DFT results

CeSn₃ (No. 221) was studied in PET-OMat-S (machine-learned potential), where its conventional cell volume (4 atoms) equals 105.2 Å³.

YCuAg₃Zn₂ (No. 42) was studied in PET-OMat-S (machine-learned potential), where its cell volume V equals 494.9 Å³, its number of atoms in the cell equals 28 and its volume per atom equals 17.67 Å³.

TiMo₂Si₂C₅ (No. 160) was studied in MACE-MPA-0 (machine-learned potential), where its volume of the conventional unit cell (hexagonal axes, 30 atoms) equals 359.2 Å³ and its volume per atom equals 11.97 Å³.

Ru4HfSi3 (Im-3m) was studied in PET-OMAD-S (machine-learned potential), where its unit cell volume (16 atoms) equals 213.1 Å³.

Within PET-OMat-S (machine-learned potential), Mn2Fe2Pt4Ni5 (Cm) is found to have a unit-cell volume (Z = 2) of 338.4 Å³.

Within GGA-PBEsol, Co2PdNiGe4 (Pm) is found to have a unit cell volume of 108.8 Å³ and a number of atoms in the cell of 8.

Au₂AlGa₃ (No. 224) was studied in GGA-PBEsol, where its cell volume equals 220.8 Å³ and its number of atoms in the cell equals 12.

Within GGA-PBEsol, Ti₂CoCu (No. 123) is found to have a volume of the conventional unit cell of 52.91 Å³, a number of formula units Z of 1 and a volume per atom of 13.23 Å³.

LiAuO2 (I4122) was studied in GGA-PBE, where its unit-cell volume (Z = 4) equals 195.5 Å³ and its volume per atom equals 12.22 Å³.

LiRhBeAl (No. 216) was studied in GGA-PBE, where its conventional cell volume equals 195.0 Å³, its number of atoms in the cell equals 16 and its volume per atom equals 12.19 Å³.

Within PET-MAD-S 1.6+D3(BJ) (machine-learned potential), Rb₂Na₂Ag₂SbP (No. 6) is found to have a unit cell volume of 224.1 Å³ and a number of atoms in the cell of 8.

Within r²SCAN, GaAlO₂ (No. 166) is found to have a volume of the unit cell (hexagonal axes) of 123.6 Å³ and a number of atoms in the cell of 12.

Within r²SCAN, Ca₂Ag₆Sn (No. 12) is found to have a conventional cell volume (Z = 2) of 390.2 Å³ and a volume per atom of 21.68 Å³.

CuAl₇ (No. 47) was studied in r²SCAN+SOC, where its unit-cell volume equals 122.5 Å³, its number of formula units Z equals 1 and its volume per atom equals 15.31 Å³.

Mn₂Zn₁₁ (No. 217) was studied in r²SCAN, where its unit cell volume (52 atoms) equals 740.5 Å³.

Within HSE, Ta₂RuNi₅ (No. 65) is found to have a unit cell volume of 198.0 Å³ and a number of atoms in the cell of 16.